First-principles data

crystal	space group	theory	result
CdZnSi4O10	Amm2, No. 38	DFT (r2SCAN)	unit-cell volume 321.5 Å³; number of formula units Z 2
Ba2PuPoO6	C2/m, No. 12	DFT (r2SCAN)	unit-cell volume (20 atoms) 337.8 Å³; volume per atom 16.89 Å³